First-principles data

| Crystal | Space group | System | lab value | Method | Remark | Magnetic moment [μ_B/atom] |
|---|---|---|---|---|---|---|
| monoclinic C10H12MnN2O6 | C2/c, #15 | - | - | r²SCAN+rVV10 | - | 0.00 |
| FeCo2Rh | I4/mmm | - | - | r²SCAN | - | 1.92 |
| monoclinic Cu2UBr6 | C2/c, #15 | - | - | r²SCAN+rVV10 | - | 0.00 |
| NbMnGe | P-62m | - | - | GGA-PBEsol | - | 0.13 |
| triclinic Mn3Sb4(N2H4)2(OH)2S8 | P-1, #2 | - | - | r²SCAN+rVV10 | - | 0.00 |
| CaTi2O4-type Fe3O4 | - | - | Fe3O4 (inverse spinel, Fd-3m): saturation moment per atom = 0.586 μB (low temperature) | vdW-DF | not the ground state | 1.77 |
| orthorhombic PtTiCl6 | Fdd2, #43 | - | - | r²SCAN+U | - | 0.00 |
| Ni2Co3Pd | P-6m2 | -1.5% biaxial strain in the (11-20) plane | - | r²SCAN+rVV10 | - | 1.25 |
| orthorhombic CuBe11Se12 | Fdd2, #43 | - | - | r²SCANh | the magnetic order is undecided | 0.04 |
| monoclinic LiPuI3 | P2_1/m, #11 | - | - | r²SCAN+rVV10 | - | 1.20 |
| tetragonal K2SnTe5 | I4/mcm, #140 | - | - | r²SCAN+rVV10 | - | 0.00 |
| hexagonal Er5Ga3 | P6_3/mcm, #193 | - | - | r²SCAN+rVV10 | 4f moments left out | 0.10 |
| KCoNpS3 | P21/m | - | - | r²SCAN | - | 0.00 |
| tetragonal V2MnIr3 | P4/mmm, #123 | - | - | GGA-PBEsol | - | 0.45 |
| trigonal Fe2Co9Pd | P3m1, #156 | - | - | MS-PBEl | - | 1.73 |
| tetragonal La2Te3 | P4_2/nmc, #137 | - | - | r²SCAN+rVV10 | - | 0.00 |
| L10 NiPt | - | +4.5% shear strain between [001] and [100] | unstrained NiPt (disordered, Fm-3m): saturation moment per atom = 0.25 μB (disordered, vibrating sample magnetometer) | WC | - | 0.49 |
| monoclinic La6Ge2PN | P2_1/c, #14 | - | - | r²SCAN+rVV10 | - | 0.39 |
| tetragonal Mg4BAsSe4 | P4/mmm, #123 | - | - | r²SCAN+rVV10 | - | 0.00 |
| monoclinic Cs2GeTe3 | C2/m, #12 | - | - | r²SCAN | - | 0.00 |
| rhombohedral Sc4HfAl2 | R-3m, #166 | - | - | r²SCAN | - | 0.00 |
| monoclinic Mn2GeCl6 | C2/m, #12 | spins parallel | - | DFT-LDA | - | 1.11 |
| monoclinic SrVOSe2 | C2/m, #12 | - | - | r²SCAN | - | 0.23 |
| 1:2 ordered perovskite Ba3MgTa2O9 | - | - | - | r²SCAN | - | 0.00 |